Sc₃GaTe₆ [Cmc2₁, orthorhombic], Co_Sc center, site 8b at 0.18 0.4 0.11; r²SCAN+rVV10 with HSE06 band edges; number of unpaired spins in charge state 0: 2; number of unpaired spins in charge state -1: 3
NiPdGa [Cm, monoclinic]; r²SCAN; interband contribution to ε_2 at 3 eV: 10; interband contribution to ε_2 at 5 eV: 7.5
Mg14NiFeO16 [P4/mmm]; r²SCAN+U shifted to the HSE06 gap; threshold energy for direct absorption of 1 per micrometer: 4.64 eV; computed onset energy in excess of the band gap E_g: 0.99 eV; threshold energy for direct absorption of 10 per micrometer: 5.28 eV; direct absorption coefficient at 589 nm: 0.00 per μm; ideal solar cell efficiency η (thickness L = 0.5 μm, direct absorption): 0.1 %
Ag₂MgGeS₄ [P-42m, tetragonal]; r²SCAN; net magnetic moment μ: 0.0 Bohr magnetons per atom
ordered Y₂CTe₀.₅Se₀.₅ [P-6m2, hexagonal]; HSE; computed E_g^SOC: 0.00 eV
Ca3Ru2O7 [Cmc21]; HSE; electron effective mass along the lightest direction: 1.6 m₀; electron effective mass along the heaviest direction: 2.9 m₀; n-type DOS effective mass: 1.2 m₀; 300 K effective density of conduction-band states N_C: 3.5e+19 per cm³; effective mass (holes): 3.4 m₀; hole effective mass along the lightest direction: 1.6 m₀
TiSi(001) on a Lu₂SiO₅(20-1) substrate; r²SCAN+rVV10 (remark: this method failed a lab check: work of separation); work of separation per unit area: 1.21 J m-2
LiHf2Al9 [P4/mmm]; r²SCAN; interband contribution to ε_2 at 3 eV: 20; interband contribution to ε_2 at 5 eV: 8.2
hexagonal-diamond Ge [P63/mmc], electrons; r²SCAN+SOC (remark: The undoped crystal's own electrons and holes change the coefficient by 10 μV/K or more up to 10¹⁸ per cm³ at 300 K, up to 10¹⁹ at 600 K and up to 10¹⁹ at 900 K, and the second set's often at heavier doping and lower temperature too. Those values hang on the gap, and on giving electrons and holes the same relaxation time. r2SCAN can close a real gap. HSE06 gives these bands a gap of 0.29 eV); (S²σ/τ)_max at room temperature subject to abs(S) ≥ 100 μV/K: 2.6 ×10¹⁰ W/(m K² s)
RbTcF₆ [Fm-3m, cubic], +2% biaxial strain in the (110) plane; GGA-PBEsol (remark: without LO-TO splitting); highest Γ-point phonon frequency: 657 cm⁻¹
NaBa₃PdO₆ [R-3c, rhombohedral]; r²SCAN; vibrational contribution to the free energy at 50 K: 47 meV/atom; vibrational contribution to the free energy at 100 K: 45 meV/atom; vibrational contribution to the free energy at 200 K: 31 meV/atom; vibrational contribution to the free energy at 298 K: 9 meV/atom; vibrational contribution to the free energy at 600 K: -100 meV/atom; vibrational contribution to the free energy at 1000 K: -303 meV/atom
Y₂In₂S [R-3m, rhombohedral], +1% biaxial strain in the (0001) plane; HSE12s+SOC; computed electronic band gap: 0.0 eV